Calculated properties

Rb2PbSeS2 [P-1] was studied in r²SCAN+rVV10, where its convex hull distance ΔE_hull equals 74 meV per atom, its E_coh per atom equals 3.17 eV/atom, its ρ_calc equals 4.23 g/cm³ and its formation energy E_f calculated with spin–orbit coupling (SOC) equals -0.877 eV/atom.
Within r²SCAN+U, MnAlO₃ [P1̄, #2] is found to have a convex hull distance ΔE_hull of 45 meV per atom and a ρ_calc of 4.58 g/cm³.
Na₂TbYSe₄ [P2/m, #10] was studied in r²SCAN+rVV10 (remark: 4f levels left out), where its convex hull distance ΔE_hull equals 0.0 meV per atom and its ρ_calc equals 5.02 g/cm³.
C₁₈H₈Cl₂CuI₂N₂O₂ [P2₁/c, #14] was studied in r²SCAN+rVV10, where its convex hull distance ΔE_hull equals 321 meV per atom, its E_coh per atom equals 5.27 eV/atom, its ρ_calc equals 2.48 g/cm³ and its formation energy E_f calculated with spin–orbit coupling (SOC) equals -0.053 eV/atom.
Within r²SCAN, Ca₄CdO₅ [C2/m, #12] is found to have a convex hull distance ΔE_hull of 0.0 meV per atom, an E_coh per atom of 5.20 eV/atom and a ρ_calc of 4.31 g/cm³.
AgCrTiS4 [P2/m] was studied in r²SCAN, where its convex hull distance ΔE_hull equals 13 meV per atom, its E_coh per atom equals 4.32 eV/atom and its ρ_calc equals 4.18 g/cm³.
AgSc₅Te₈ [F4̄3m, #216] was studied in r²SCAN+rVV10, where its convex hull distance ΔE_hull equals 65 meV per atom, its E_coh per atom equals 4.39 eV/atom, its ρ_calc equals 5.12 g/cm³ and its formation energy E_f calculated with spin–orbit coupling (SOC) equals -1.222 eV/atom.
PdIBr₄ [P1̄, #2] was studied in r²SCAN+rVV10, where its convex hull distance ΔE_hull equals 52 meV per atom, its E_coh per atom equals 2.18 eV/atom, its ρ_calc equals 4.64 g/cm³ and its formation energy E_f calculated with spin–orbit coupling (SOC) equals -0.206 eV/atom.
MgSb₂Se₄ [C2/m, #12] was studied in r²SCAN+rVV10, where its convex hull distance ΔE_hull equals 75 meV per atom, its E_coh per atom equals 3.15 eV/atom, its ρ_calc equals 5.34 g/cm³ and its formation energy E_f calculated with spin–orbit coupling (SOC) equals -0.545 eV/atom.
K₂CuSbCl₆ [P1, #1] was studied in r²SCAN+rVV10, where its convex hull distance ΔE_hull equals 38 meV per atom, its E_coh per atom equals 3.14 eV/atom, its ρ_calc equals 2.85 g/cm³ and its formation energy E_f calculated with spin–orbit coupling (SOC) equals -1.474 eV/atom.
Within r²SCAN+rVV10, CsRb₂Mg₂Cl₇ [I4/mmm, #139] is found to have a convex hull distance ΔE_hull of 5 meV per atom, an E_coh per atom of 3.59 eV/atom and a ρ_calc of 3.06 g/cm³.
K₂IrCl₄F₂ [I4/mmm, #139] was studied in r²SCAN, where its convex hull distance ΔE_hull equals 21 meV per atom, its E_coh per atom equals 3.49 eV/atom, its ρ_calc equals 3.55 g/cm³, its formation energy E_f calculated with spin–orbit coupling (SOC) equals -1.756 eV/atom and its atomisation energy per atom including spin-orbit effects equals 3.41 eV/atom.
Within r²SCAN+rVV10, Ag₂InAlSe₄ [I4̄, #82] is found to have a convex hull distance ΔE_hull of 1 meV per atom, an E_coh per atom of 3.55 eV/atom and a ρ_calc of 5.40 g/cm³.
Within r²SCAN, hexagonal LiCdBO₃ is found to have a convex hull distance ΔE_hull of 0.0 meV per atom, an E_coh per atom of 5.04 eV/atom and a ρ_calc of 4.56 g/cm³. As measured, it has a density of 4.5 g/cm³ (hexagonal, single crystal).
Cu₂ZnO₄ [I4₁/amd, #141] was studied in r²SCAN, where its convex hull distance ΔE_hull equals 36 meV per atom, its E_coh per atom equals 3.84 eV/atom and its ρ_calc equals 5.57 g/cm³.
CsKCdH₄ [Cmcm, #63] was studied in r²SCAN, where its convex hull distance ΔE_hull equals 23 meV per atom, its E_coh per atom equals 1.93 eV/atom and its ρ_calc equals 3.12 g/cm³.
Within r²SCAN+rVV10, NaBiMnSe₃ [P2₁/m, #11] is found to have a convex hull distance ΔE_hull of 60 meV per atom, an E_coh per atom of 3.36 eV/atom, a ρ_calc of 5.33 g/cm³ and a formation energy E_f calculated with spin–orbit coupling (SOC) of -0.774 eV/atom.
C₁₂H₁₄CoF₂N₂O₈ [C2/m, #12] was studied in r²SCAN+rVV10, where its convex hull distance ΔE_hull equals 201 meV per atom, its E_coh per atom equals 4.85 eV/atom and its ρ_calc equals 1.92 g/cm³.
KTl₂MnCl₆ [P1̄, #2] was studied in r²SCAN+U+rVV10, where its convex hull distance ΔE_hull equals 80 meV per atom, its ρ_calc equals 4.22 g/cm³ and its formation energy E_f calculated with spin–orbit coupling (SOC) equals -1.382 eV/atom.
Ba₃Zr₂S₇ [Cmmm, #65] was studied in r²SCAN+rVV10, where its convex hull distance ΔE_hull equals 78 meV per atom, its E_coh per atom equals 5.48 eV/atom and its ρ_calc equals 4.34 g/cm³.
K₂Pu₃O₈(SeO₃)₂ [P1̄, #2] was studied in r²SCAN+U, where its convex hull distance ΔE_hull equals 42 meV per atom and its ρ_calc equals 5.60 g/cm³.
Within r²SCAN, Fr4NpF10 [I4/m] is found to have a convex hull distance ΔE_hull of 0.0 meV per atom, a ρ_calc of 5.88 g/cm³ and a formation energy E_f calculated with spin–orbit coupling (SOC) of -3.096 eV/atom.
NH4NiPO4·6H2O [Pmn21] was studied in r²SCAN+U+rVV10, where its convex hull distance ΔE_hull equals 0.0 meV per atom and its ρ_calc equals 2.02 g/cm³.
Within r²SCAN+rVV10, Tl₃La₂ScS₆ [C2/m, #12] is found to have a convex hull distance ΔE_hull of 32 meV per atom, an E_coh per atom of 4.85 eV/atom, a ρ_calc of 5.83 g/cm³ and a formation energy E_f calculated with spin–orbit coupling (SOC) of -1.633 eV/atom.
Within r²SCAN, SrCaYBiO6 [P-1] is found to have a convex hull distance ΔE_hull of 3 meV per atom, an E_coh per atom of 5.40 eV/atom, a ρ_calc of 6.04 g/cm³ and a formation energy E_f calculated with spin–orbit coupling (SOC) of -2.616 eV/atom.
Within r²SCAN, SrCa4O5 [C2/m] is found to have a convex hull distance ΔE_hull of 20 meV per atom, an E_coh per atom of 5.58 eV/atom and a ρ_calc of 3.77 g/cm³.
Li₂TcF₇ [C2/c, #15] was studied in r²SCAN, where its convex hull distance ΔE_hull equals 29 meV per atom, its E_coh per atom equals 4.21 eV/atom and its ρ_calc equals 3.36 g/cm³.
K₅BrCl₄ [C2/m, #12] was studied in r²SCAN+rVV10, where its convex hull distance ΔE_hull equals 3 meV per atom, its E_coh per atom equals 3.36 eV/atom and its ρ_calc equals 2.22 g/cm³.
Within r²SCAN+rVV10, ThI₂Br₂ [C2/m, #12] is found to have a convex hull distance ΔE_hull of 42 meV per atom, an E_coh per atom of 4.09 eV/atom, a ρ_calc of 5.42 g/cm³ and a formation energy E_f calculated with spin–orbit coupling (SOC) of -1.638 eV/atom.
Within r²SCAN+U, V(SO₄)₂ [P1, #1] is found to have a convex hull distance ΔE_hull of 27 meV per atom and a ρ_calc of 2.87 g/cm³.
C2H7N7O3 [Fdd2] was studied in r²SCAN+rVV10, where its convex hull distance ΔE_hull equals 459 meV per atom, its E_coh per atom equals 4.01 eV/atom and its ρ_calc equals 1.58 g/cm³.
SrInSnH [P3m1, #156] was studied in r²SCAN+rVV10, where its convex hull distance ΔE_hull equals 0.0 meV per atom, its E_coh per atom equals 3.10 eV/atom, its ρ_calc equals 5.50 g/cm³ and its formation energy E_f calculated with spin–orbit coupling (SOC) equals -0.508 eV/atom.